{"compound": "trigonal tellurium", "method": "PBE", "unit-cell volume (3 atoms) [Å³]": 103.9}
{"compound": "ScVAs2Br2", "space_group": "Pm", "method": "PBE+D3(BJ)", "conventional cell volume (Z = 1) [Å³]": 136.7, "volume per atom [Å³]": 22.79}
{"compound": "Zr3SiP", "space_group": "Cmcm", "method": "PET-OMat-S (machine-learned potential)", "cell volume [Å³]": 396.8, "number of atoms in the cell": 20}
{"compound": "gallium niobate", "space_group": "I-4", "method": "LDA", "unit cell volume (Z = 2) [Å³]": 292.7}
{"compound": "In4Sn4SbP3", "space_group": "P-43m", "method": "PET-OMAD-S (machine-learned potential)", "unit cell volume (12 atoms) [Å³]": 330.2}
{"compound": "LuFe2Co2", "space_group": "I4/mmm", "method": "PBE", "cell volume (10 atoms) [Å³]": 146.9, "volume per atom [Å³]": 14.69}
{"compound": "Ru2NiAl3", "space_group": "P-3m1", "method": "WC", "unit cell volume [Å³]": 76.67, "number of atoms in the cell": 6}
{"compound": "Ba3Sc4O9", "space_group": "R-3m", "method": "PBE", "volume of the unit cell (hexagonal axes) [Å³]": 704.6, "number of formula units Z": 3}
{"compound": "Ti8C5O3", "space_group": "R-3m", "method": "r2SCAN", "unit cell volume (hexagonal axes) [Å³]": 479.5, "number of formula units Z": 3, "volume per atom [Å³]": 9.990}
{"compound": "CoIr3", "space_group": "P4/mmm", "method": "MACE-MPA-0 (machine-learned potential)", "unit-cell volume (4 atoms) [Å³]": 54.81, "volume per atom [Å³]": 13.70}
{"compound": "LaCuAuGe2", "space_group": "F222", "method": "HSE06", "unit cell volume [Å³]": 391.1, "number of formula units Z": 4}
{"compound": "ZrRuNiGa", "space_group": "F-43m", "method": "LDA", "unit cell volume (16 atoms) [Å³]": 228.2}
{"compound": "Pd3Cu4Au2", "space_group": "C2/m", "method": "r2SCAN", "conventional cell volume (Z = 2) [Å³]": 252.2}
{"compound": "URuGa5", "space_group": "P4/mmm", "method": "GAM", "remark": "not the ground state; doubtful", "unit-cell volume (7 atoms) [Å³]": 130.7}
{"compound": "zinc-blende BeSe", "space_group": "F-43m", "method": "AM05+U", "unit cell volume (8 atoms) [Å³]": 136.1, "volume per atom [Å³]": 17.01}
{"compound": "half-Heusler URhSb", "method": "PBEsol", "unit-cell volume (Z = 4) [Å³]": 270.5}
{"compound": "Mg2CdZnS4", "space_group": "Amm2", "method": "PET-OMAD-S+D3(BJ) (machine-learned potential)", "volume of the conventional unit cell (16 atoms) [Å³]": 345.0, "volume per atom [Å³]": 21.57}
{"compound": "scheelite-type sodium periodate", "space_group": "I4_1/a", "method": "PBE0", "unit cell volume (24 atoms) [Å³]": 345.4}
{"compound": "Ca6Pt5Au", "space_group": "Immm", "method": "MACE-MPA-0 (machine-learned potential)", "cell volume V [Å³]": 517.4, "number of formula units Z": 2}
{"compound": "CsScSeTe", "space_group": "Fmmm", "method": "PBEsol", "unit-cell volume [Å³]": 1128, "number of atoms in the cell": 32}
{"compound": "marcasite-type ruthenium diantimonide", "space_group": "Pnnm", "method": "optB86b-vdW", "unit cell volume (Z = 2) [Å³]": 129.1, "volume per atom [Å³]": 21.51}
{"compound": "HfNbWC2", "space_group": "R3m", "method": "PBEsol", "cell volume (hexagonal axes, 15 atoms) [Å³]": 191.2}
{"compound": "CuGaSSe", "space_group": "I2_12_12_1", "method": "PBE", "conventional cell volume (Z = 4) [Å³]": 337.0}
{"compound": "PbLaAgS2Se", "space_group": "Cmcm", "method": "PBEsol", "cell volume [Å³]": 598.6, "number of formula units Z": 4, "volume per atom [Å³]": 24.94}